Computed values

At the r²SCAN+rVV10 level, NaAlTe2 (I4/mcm) shows a magnetization M of 0.0 μB per atom.